Calculated properties

## GeSeSO8 [Cm, #8]
r2SCAN+rVV10 results
volume of the unit cell: 284.0 Å³
number of formula units Z: 2
volume per atom: 12.91 Å³

## MgSc3N [Pm, #6]
r2SCAN results
volume of the unit cell (Z = 2): 190.1 Å³
volume per atom: 19.01 Å³

## C6H18I2N2 [P21/c, #14]
r2SCAN+rVV10 results
volume of the unit cell (Z = 2): 585.8 Å³
volume per atom: 10.46 Å³

## MnCaAsH [P4/nmm, #129]
PBEsol results
volume of the unit cell: 116.9 Å³
number of atoms in the cell: 8

## AsBiO4 [Cmcm, #63]
PBE results
volume of the unit cell: 390.8 Å³
number of formula units Z: 4

## SnZnO2 [P4mm, #99]
LDA results
volume of the unit cell (Z = 1): 63.09 Å³

## PtPdGeSi [Pmc21]
MACE-MPA-0 (machine-learned potential) results
volume of the unit cell (Z = 2): 126.3 Å³
volume per atom: 15.78 Å³

## Ga2S2Te [I41md, #109]
MACE-MPA-0 (machine-learned potential) results
volume of the unit cell: 546.5 Å³
number of atoms in the cell: 20

## orthorhombic SiS2 [Ibam]
r2SCAN results
volume of the unit cell: 318.6 Å³
number of formula units Z: 4

## LaCuOS [P4/nmm]
r2SCANh results
volume of the unit cell: 135.2 Å³
number of formula units Z: 2

## AlAu2CrV8 [Pmmm, #47]
PBE results
volume of the unit cell: 338.4 Å³
number of atoms in the cell: 24

## wurtzite ZnO [P63mc]
revPBE results
volume of the unit cell (4 atoms): 50.56 Å³